r²SCAN gives Hf9Mo4Fe (P63/mmc) a min. plasma freq. over all directions of 1.77 eV, a maximum directional plasma frequency ω_p,max of 2.56 eV, an unscreened plasma frequency along a of 1.77 eV, a plasma frequency ω_p along b of 1.77 eV, a c-axis plasma frequency of 2.56 eV and an rms Fermi velocity of 1.83 10⁵ m/s.